## hexagonal BaPd2Al (P6_3/mmc)
SCAN results
formation energy: -0.82 eV per atom

## tetragonal ZrNi5As (P4/mmm)
SevenNet-0 (machine-learned potential) results
remark: without LO-TO splitting
highest zone-center phonon frequency: 260 cm⁻¹

## Au6Sn2Si (P21/c)
r2SCAN results
field gradient Vzz (Sn): 6.31 ×10²¹ V/m²
field gradient's asymmetry (Sn): 0.66
field gradient Vzz (Si): 4.84 ×10²¹ V/m²
field gradient's asymmetry (Si): 0.11

## tetragonal YTh3Si8 (P-4m2)
PBEsol results
shear modulus: 45 GPa
Young's modulus: 118 GPa